With PET-OMat-S (machine-learned potential), we obtain for GaRbCl3 (space group C2/m) a unit cell volume of 707.0 Å³, a number of formula units Z of 4 and a volume per atom of 35.35 Å³.
With SG4, we obtain for GeSe2 (space group Pbcn) (remark: doubtful: it relaxed to a cell whose proportions differ from the given one's by over 8%) a unit cell volume (Z = 4) of 253.1 Å³.